NaNb6Te8 (space group P-3); r2SCAN; density 7.18 g/cm³; energy above competing phases 21 meV/atom; cohesive energy 4.44 eV/atom; states at Fermi level 0.21 per eV per atom
Ge2 In5 Sr4 (space group P2/m, No. 10); r2SCAN; mean Bader charge (Sr) 1.35 e; mean Bader charge (In) -0.66 e; mean Bader charge (Ge) -1.04 e
O12 P4 Sn1 (space group C2/c, No. 15); r2SCAN; field gradient Vzz (Sn) -7.65 ×10²¹ V/m²; field gradient's asymmetry (Sn) 0.06
Ge2 La1 Sr1 (space group Pmc21, No. 26); r2SCAN; shear modulus 36.8 GPa; Young's modulus 89.6 GPa; Poisson ratio 0.22; density 5.58 g/cm³; hydrostatic bulk modulus 52.5 GPa; universal anisotropy index 0.21
La6 Ni3 Sn14 (space group Pmm2, No. 25); r2SCAN; states at the Fermi level 0.38 per eV per atom
Na4 Pm3 S8 Tb1 (space group R-3m, No. 166); r2SCAN; volume 23.8 Å³ per atom
tetragonal SnO(001)/orthorhombic Ta3N5(110) junction; r2SCAN+rVV10 with HSE06 band edges; valence offset (film less substrate) 1.73 eV; conduction offset (film less substrate) -0.27 eV
Cr3 S5 Tl1 (space group C2/m, No. 12); r2SCAN; elastic constant (C11) 80.9 GPa; elastic constant (C12) 26.0 GPa; elastic constant (C13) 37.5 GPa; elastic constant (C22) 145 GPa; elastic constant (C23) 36.4 GPa; elastic constant (C33) 108 GPa
Cl6 Cs2 Pu1 Rb1 (space group P21/c, No. 14); HSE06; theoretical least direct gap 3.77 eV
Ag2 In2 Sr1 (space group Pnma, No. 62); r2SCAN; density 7.02 g/cm³; energy above competing phases 25 meV/atom; cohesive energy 2.81 eV/atom; states at Fermi level 0.50 per eV per atom
Cs3 Er1 Sc2 Te6 (space group C2/m, No. 12); r2SCAN+rVV10 (remark: 4f levels left out); energy above hull 4 meV/atom; density 5.41 g/cm³; formation energy with spin-orbit coupling -1.521 eV/atom
Au2 Pd2 Ti1 (space group C2/m, No. 12); r2SCAN; interband ε2 (0.5 eV) 44; interband ε2 (0.75 eV) 30; interband ε2 (1 eV) 21; interband ε2 (1.25 eV) 30; interband ε2 (1.5 eV) 35; interband ε2 (2 eV) 28
Fe3 V1 (space group Pm-3m, No. 221), uniaxial strain ε = -0.5% along [111]; CHGNet 0.3.0 (machine-learned potential); lowest optical phonon at the zone centre (negative if imaginary) 149.2 cm⁻¹
C10H11CoNO8 (space group P21, No. 4); r2SCAN+rVV10; exfoliation energy 50.5 meV/Å²; exfoliation energy 40 meV/atom; exfoliation energy without relaxing the layer 83.5 meV/Å²; layer ionisation energy 6.18 eV
C15H10O2 (space group P-1), at 2 GPa; BEEF-vdW; theoretical smallest direct gap 1.737 eV
AlGaAs2(110) contacted by WSi2; r2SCAN; interface energy 1.96 J/m²
Be1 Mg1 Si1 (space group F-43m, No. 216), (100)-oriented surface; r2SCAN; work function 3.77 eV
La4NiPt2 (space group C2/m); r2SCAN; shear modulus 15.4 GPa; Young's modulus 41.8 GPa; Poisson ratio 0.36; density 8.30 g/cm³; hydrostatic bulk modulus 48.6 GPa; universal anisotropy index 0.41
ScAu2Zn (space group P4/mmm); r2SCAN; permittivity at 633 nm (ε1) -5.3; permittivity at 633 nm (ε2) 11
Ga8 Ir1 La2 (space group P4/mmm, No. 123); r2SCAN; states at the Fermi level 0.34 per eV per atom
Ge1 Pt5 (space group C2/m, No. 12); PBEsol; lowest optical phonon at the zone centre (negative if imaginary) 55.00 cm⁻¹
Mg4 Ni1 Pt1 S8 (space group C2/m, No. 12); r2SCAN; volume 19.4 Å³ per atom
P1 Pt1 Zr3 (space group Cmcm, No. 63); r2SCAN; nearest neighbours (Zr–P) 2.54 Å; nearest neighbours (Zr–Pt) 2.75 Å
Y6MnBi2 (space group P-62m); r2SCAN+SOC; magnetic anisotropy constant 0.16 MJ/m³; magnetic anisotropy energy 0.26 meV per magnetic atom; spin magnetisation 0.06 T